Calculated properties

Ag4In4Se5S3 (space group P1, #1) was studied in HSE, where its longest S–neighbour distance in the first coordination sphere equals 2.602 Å.